compound; symmetry; functional; result
EuZn2GaSi; I4mm; HISS; unit cell volume (Z = 2) 191.0 Å³
Zr2SnN; R-3m, No. 166; mBEEF; "unit cell volume (hexagonal axes) 206.5 Å³; number of atoms in the cell 12"
LaInSb; I41md, No. 109; DFT (r2SCAN); "unit cell volume 374.9 Å³; number of atoms in the cell 12"
MgPtIn; F-43m, No. 216; hybrid DFT (HSE06); unit cell volume (12 atoms) 254.0 Å³
SrMnF4; I4/mcm; r2SCAN+U; "unit cell volume 348.0 Å³; number of atoms in the cell 24; volume per atom 14.50 Å³"
FeZn3; I4/mmm, No. 139; PET-OMat-S (machine-learned potential); "unit cell volume 213.7 Å³; number of atoms in the cell 16; volume per atom 13.36 Å³"
CaSb2HfO6; R3, No. 146; TM; unit cell volume (hexagonal axes, 30 atoms) 474.9 Å³
Rb4RhO4; I4/m, No. 87; DFT (r2SCAN); "unit cell volume (Z = 2) 424.4 Å³; volume per atom 23.58 Å³"